Simulation summary

YPaOs2Ge4 [#71] / r²SCAN (remark: the magnetic order is undecided) / maximum magnetic moment on an individual atom 0.33 μB / μ_0M 0.00 T / absolute value of the spin polarization at E_F 0.0 % / ferromagnetic stabilization energy relative to the lowest competing magnetic order -1.3 meV per magnetic atom
NaBa2ReH6 [#225] / r²SCAN / V/N 13.7 A^3/atom
Al2Zr3Te8Cl2 [#164] / r²SCAN+D4 / heat of formation -1.07 eV atom⁻¹
BaV2ReO8 [#164] / r²SCAN / maximum magnetic moment on an individual atom 1.16 μB / μ_0M 0.00 T / ferromagnetic stabilization energy relative to the lowest competing magnetic order -60 meV per magnetic atom
TeO2 [#96], neutral Va_Te, 24-atom cell, Te-rich growth conditions / SevenNet-l3i5 (machine-learned potential) / formation energy E_f 4.96 eV
RbFePdF6 [#216] / r²SCAN linear response, Monte Carlo / Curie temperature from linear response 551 K
RbNaS [P4/nmm] / a fit to the RPA's screening (on r²SCAN's bands) / range-separation parameter of the model dielectric function 1.17 Å⁻¹
GaAlI2Cl2 [#42] / HSE / calculated band gap 4.31 eV